Simulation summary

| Formula | Symmetry | System | Method | Result |
|---|---|---|---|---|
| Rb3TaSeTe3 | #36 | Cm order with 40% unlike pairs | HSE06 hybrid DFT | volume 42.8 Å³ per atom |
| HfZr5C5 | #12 | - | r2SCAN meta-GGA | reflectance (450 nm) 40 %; reflectance (550 nm) 44 %; reflectance (633 nm) 51 %; reflectance (650 nm) 51 % |